compound & space group & system & theory & remark & result \\
\hline
monoclinic Li$_2$Ti$_6$O$_{13}$ & C2/m & missing O atom (v$_{O}$), site 4i at 0.16 0 0.9, in the growth that favours it most & r2SCAN with HSE06 band edges & further charges may be stable & formation energy with Fermi level at valence band top (charge +2) -5.52 eV; formation energy with Fermi level at valence band top (charge +1) -1.80 eV \\
2H-MoTe2 & P63/mmc & Te vacancy, in the growth that favours it most & r2SCAN+rVV10 with HSE06 band edges & - & formation energy with Fermi level at valence band top (charge 0) 2.40 eV; formation energy with Fermi level at valence band top (charge -1) 3.26 eV; formation energy with Fermi level at valence band top (charge -2) 4.88 eV \\
trigonal AlSiP & P3m1 & interstitial H atom (H$_{i}$), in the growth that favours it most & r2SCAN with HSE06 band edges & - & formation energy with Fermi level at valence band top (charge +1) 0.46 eV; formation energy with Fermi level at valence band top (charge -1) 2.85 eV \\
MgZn7O8 & Cm & interstitial Mg, in the growth that favours it most & r2SCAN with HSE06 band edges & further charges may be stable & formation energy with Fermi level at valence band top (charge +2) -1.72 eV; formation energy with Fermi level at valence band top (charge +1) 0.92 eV; formation energy with Fermi level at valence band top (charge 0) 3.69 eV \\
orthorhombic Ti$_3$GeO$_8$ & C222 & Ge self-interstitial (Ge$_{i}$), in the growth that favours it most & r2SCAN with HSE06 band edges & further charges may be stable & formation energy with Fermi level at valence band top (charge +4) -10.47 eV; formation energy with Fermi level at valence band top (charge +3) -7.04 eV; formation energy with Fermi level at valence band top (charge +2) -3.60 eV \\
chalcopyrite In$_{0.5}$Al$_{0.5}$As & - & Mg-for-Al substitution (Mg$_{Al}$), in the growth that favours it most & r2SCAN+rVV10 with HSE06 band edges & - & formation energy with Fermi level at valence band top (charge 0) 1.20 eV; formation energy with Fermi level at valence band top (charge -1) 1.24 eV \\
Ag3SbSe2S2 & #5 & substitutional erbium on the silver site, under growth conditions most conducive to the defect, on the 2a site at (0, 0, 0) & r2SCAN+rVV10 with HSE06 band edges & further charges may be stable & formation energy with Fermi level at valence band top (charge +2) 0.99 eV; formation energy with Fermi level at valence band top (charge +1) 1.69 eV; formation energy with Fermi level at valence band top (charge 0) 2.19 eV \\
Ca3Al3NbSi2O14 & P321 & Al vacancy, in the growth that favours it most & r2SCAN with HSE06 band edges & further charges may be stable & formation energy with Fermi level at valence band top (charge +3) 1.66 eV; formation energy with Fermi level at valence band top (charge +2) 3.01 eV; formation energy with Fermi level at valence band top (charge +1) 3.74 eV; formation energy with Fermi level at valence band top (charge 0) 5.97 eV; formation energy with Fermi level at valence band top (charge -1) 7.79 eV; formation energy with Fermi level at valence band top (charge -2) 9.75 eV \\
double perovskite Sr$_2$NdTaO$_6$ & - & antisite Sr on the Nd sublattice (Sr$_{Nd}$), in the growth that favours it most & r2SCAN with HSE06 band edges & - & formation energy with Fermi level at valence band top (charge -1) 2.25 eV \\
2H-SiC & - & interstitial H atom (H$_{i}$), in the growth that favours it most & r2SCAN with HSE06 band edges & - & formation energy with Fermi level at valence band top (charge +1) 1.42 eV; formation energy with Fermi level at valence band top (charge 0) 3.71 eV; formation energy with Fermi level at valence band top (charge -1) 5.00 eV \\
normal spinel Mg2TiO4 & Fd-3m & Al on Mg's site, in the growth that favours it most & r2SCAN with HSE06 band edges & further charges may be stable & formation energy with Fermi level at valence band top (charge +1) -4.01 eV; formation energy with Fermi level at valence band top (charge 0) 1.32 eV \\
zinkosite (ZnSO$_4$) & - & missing O atom (v$_{O}$), site 8d at 0.12 0.07 0.33, in the growth that favours it most & r2SCAN with HSE06 band edges & further charges may be stable; By its imaginary polar vibration the perfect crystal would distort at 0 K, and these numbers are for the undistorted form & formation energy with Fermi level at valence band top (charge +2) -3.30 eV; formation energy with Fermi level at valence band top (charge +1) -0.82 eV; formation energy with Fermi level at valence band top (charge 0) 0.85 eV \\